DFT results

Crystal  Symmetry  System  Theory  Result  lab value
CrVO4-type GaPO₄  -  -  PET-OMAD-S (machine-learned potential)  softest optical mode frequency at q = 0 (negative if unstable) 110.5 cm^-1; mean linear expansion coefficient α at 300 K 9.634 ×10⁻⁶ K⁻¹; mode-averaged Grüneisen parameter at T = 300 K 1.126; Cp at 300 K 99.18 J/(mol K); entropy at 298.15 K 88.14 J/(mol K)  GaPO4 (P3121): standard entropy = 105 J/(mol K) (298 K); GaPO4 (alpha-quartz type, P3121): heat capacity = 92.4 J/(mol K) (single crystal, 298 K); GaPO4 (high cristobalite, cubic, F-43m): linear thermal expansion coefficient = 7.17 10⁻⁶/K (above transition at 605 C, high-temperature XRD)
Br1 Cs1  P6₃/mmc, No. 194  started as P63/mmc  r2SCAN meta-GGA  softest optical mode frequency at q = 0 (negative if unstable) 47.30 cm^-1; mean linear expansion coefficient α at 300 K 34.84 ×10⁻⁶ K⁻¹; linear thermal expansion coefficient perpendicular to the c axis at 300 K 33.60 ×10⁻⁶ K⁻¹; αc at 300 K 37.31 ×10⁻⁶ K⁻¹; mode-averaged Grüneisen parameter at T = 300 K 1.449; Cp at 300 K 51.76 J/(mol K)  Br1 Cs1 (Pm-3m): heat capacity = 52.93 J/(mol K) (298 K); Br1 Cs1 (cubic, Pm-3m): linear thermal expansion coefficient = 47 10⁻⁶/K (273 K), linear thermal expansion coefficient = 48 10⁻⁶/K (single crystal); Br1 Cs1 (phase not stated): Grüneisen parameter = 1.93 (at normal volume (V/V0 = 1))
Y3ZrO  Pm-3m  -  PET-OMAD-S (machine-learned potential)  softest optical mode frequency at q = 0 (negative if unstable) 140.9 cm^-1; mean linear expansion coefficient α at 300 K 11.19 ×10⁻⁶ K⁻¹; mode-averaged Grüneisen parameter at T = 300 K 1.437; Cp at 300 K 118.40 J/(mol K); entropy at 298.15 K 170.15 J/(mol K)  -
Mg1 S2  Pa-3, No. 205  -  DFT (PBEsol)  softest optical mode frequency at q = 0 (negative if unstable) 112.5 cm^-1; mean linear expansion coefficient α at 300 K 11.06 ×10⁻⁶ K⁻¹; mode-averaged Grüneisen parameter at T = 300 K 1.115; Cp at 300 K 66.39 J/(mol K); entropy at 298.15 K 74.37 J/(mol K)  -